Computed values

crystal  space group  theory  result
Si6GeC3Sn2  P1, #1  PBEsol  unit-cell volume 207.3 Å³; number of formula units Z 1
W2Mg3B10  C2/m, #12  PBE  unit cell volume (30 atoms) 269.1 Å³
NaCuSe2  Pnnm  r2SCAN  volume of the unit cell 180.8 Å³; number of formula units Z 2; volume per atom 22.60 Å³
Rh3CuAl2  P4/mmm  r2SCAN  conventional cell volume 78.12 Å³; number of formula units Z 1; volume per atom 13.02 Å³